DFT results

| Compound | Space group | Theory | Result |
|---|---|---|---|
| HgGaAlTe2Se2 | C2 | PET-OMAD-S+D3(BJ) (machine-learned potential) | unit cell volume 378.5 Å³; number of atoms in the cell 14; volume per atom 27.04 Å³ |
| Lu3ScS8 | P1 | GGA-PBEsol | unit cell volume (Z = 1) 244.9 Å³ |
| Li3In2 | R-3m | GGA-PBE | unit cell volume (hexagonal axes, 15 atoms) 287.9 Å³ |
| PtS | P4$_2$/mmc | GGA-PBEsol | unit cell volume 73.03 Å³; number of atoms in the cell 4 |